Simulation summary

orthorhombic Al3Ca2Si4 [#36], (101) surface, Ca-terminated, with Al2Si2 beneath
functional: r2SCAN meta-GGA
workfunction: 3.75 eV

monoclinic NpRb3F6 [#14]
functional: r²SCAN shifted to the HSE06 gap
calculated absorption onset energy minus bandgap: 2.08 eV
direct optical absorption onset E_onset at 10 μm⁻¹: 4.81 eV
optical absorption coefficient for vertical transitions at a wavelength of 589 nm: 0.00 per μm
ideal solar cell efficiency η (thickness L = 0.5 μm, direct absorption): 1.3 %

cubic PbAu6Sr2 [#225]
functional: TPSS
calculated electronic band gap: 0.00 eV

monoclinic NbTi3As5 [#12]
functional: r²SCAN+rVV10
net spin moment: 0.00 μB per atom

monoclinic Ti2In2O7 [#12]
functional: HSE06 hybrid DFT
calculated electronic band gap: 4.86 eV

orthorhombic AgLaSrS3 [#63]
functional: r²SCAN+rVV10
remark: elastically unstable
C11: 117 GPa
C12: 37.2 GPa
C13: 28.5 GPa
C22: 75.7 GPa
C23: 32.0 GPa
C33: 87.6 GPa

tetragonal MgAgAsO4 [#82], Mg on the As site (MgAs)
functional: r²SCAN with HSE06 band edges
remark: further charges may be stable
number of singly occupied orbitals in the -2 charge state: 1

tetragonal In8CsAs7Te2 [#115]
functional: the study of doping limits (r²SCAN, against HSE06's band edges)
E_CBM − E_pin for n-type doping: -0.98 eV